r2SCAN with hybrid band edges gives amorphous Ga0.8Sr0.2O1.4 in contact with 4H-SiC (remark: a learned potential made the glass) a valence band discontinuity (hole barrier) of 2.962 eV.
r2SCAN shifted to the HSE06 gap gives Na4H3Cl (R-3m) an ordinary refractive index at 589 nm of 1.69 and a real part of the refractive index for E ∥ c at 589 nm of 1.67.
r2SCAN meta-GGA predicts that W3Mo (No. 65) has a D(E_F) of 0.41 per eV per atom.
r2SCAN meta-GGA predicts that Nd4N2Se3 (No. 15) has a root-mean-square displacement of neodymium atoms along a at 298 K of 0.081 Å, a root-mean-square displacement of neodymium atoms along b at 298 K of 0.078 Å, an rms vibrational amplitude of neodymium in the c direction at 298 K of 0.089 Å, a root-mean-square displacement of nitrogen atoms along a at 298 K of 0.084 Å, a root-mean-square displacement of nitrogen atoms along b at 298 K of 0.081 Å and an rms vibrational amplitude of nitrogen in the c direction at 298 K of 0.089 Å.
r2SCAN meta-GGA gives Nb6VW2 (No. 12) a stiffness coefficient c44 of 23.5 GPa, a stiffness coefficient c55 of 41.0 GPa, a stiffness coefficient c66 of 29.4 GPa, a stiffness coefficient c15 of 19.2 GPa, a stiffness coefficient c25 of 4.4 GPa and a stiffness coefficient c35 of -23.7 GPa.
r2SCAN+rVV10 gives the (101) Ba7Bi3O2 surface (No. 139) (a half-occupied layer of Ba termination above BaO) a mean of the two principal surface stresses (tension positive) of 0.4 N/m.
r2SCAN meta-GGA gives RhAuSn4 (No. 123) a V/N of 23 A^3/atom.
r2SCAN+rVV10 gives CsHg2AlSe4 (I222) a nearest-neighbour Al–Se distance of 2.40 Å, a nearest-neighbour Hg–Se distance of 2.48 Å and a nearest-neighbour Cs–Se distance of 3.63 Å.
HSE06 hybrid DFT predicts that Ba2SrIn2O6 (I4/mmm) (no spin) has a V/N of 17 A^3/atom.
r2SCAN+rVV10 gives simple cubic Sb a Drude plasma frequency of 10.97 eV, a square root of the mean-square Fermi velocity of 16.9 ×10⁵ m/s and an interconnect figure of merit ρλ of 7.08 ×10⁻¹⁶ Ω m².
GGA-PBEsol predicts that HfZrAg (I4mm) has an average DOS within approximately ±0.4 eV of the Fermi level of 0.654 states/eV per atom and an energy per atom referenced to the P4/mmm atomic arrangement of -1.653 meV per atom.
r2SCAN+rVV10 predicts that CsOsH2Br8 (No. 2) has a stiffness coefficient c45 of 1.2 GPa, a stiffness coefficient c46 of 1.0 GPa and a stiffness coefficient c56 of -0.2 GPa.
r2SCAN shifted to the HSE06 gap gives Gd2GeO5 (No. 62) a RI at 589 nm (along a) of 1.94, a refractive index at 589 nm for light polarized along b of 1.96 and a real part of the refractive index for E ∥ c at 589 nm of 1.95. As measured, Gd2GeO5 (P21/c) has a refractive index of 1.941.
linear response in r2SCAN gives ScZr6N8 (No. 225) an electron-phonon mass enhancement parameter λ of 0.47.
r2SCAN+rVV10 gives Cs2BaCl4 (Pbam) a calculated bandgap of 5.4 eV.
r2SCAN+rVV10 predicts that NiCo3Se8 (No. 12) has an average Bader volume of Ni of 10.4 Å³, an average Bader volume of Co of 10.1 Å³ and an average Bader volume of Se of 21.6 Å³.